Calculated properties

Within DFT-HSE06, ScAlN2 (P-4m2) is found to have a calculated band gap of 3.32 eV. Mg₄Ti₃O₁₀ (Pbca) was studied in Boltzmann equation in r2SCAN, where its share of the lattice thermal conductivity that is tunnelling between modes at 300 K by the Boltzmann equation in r2SCAN equals 48.06 % and its mean width of the phonons, as a share of their frequency, in r2SCAN at 300 K equals 4.0 %. ZnO (P63mc) (at 300 K) was studied in DFT-r2SCAN, where its lattice thermal conductivity within one 100 nm grain (a) equals 19 W/(m K), its lattice thermal conductivity within one 100 nm grain (b) equals 19 W/(m K) and its lattice thermal conductivity within one 100 nm grain (c) equals 17 W/(m K). Within DFT-r2SCAN, YbFe₂Ge₂ (I4/mmm) is found to have a volume of 16.6 Å³/atom.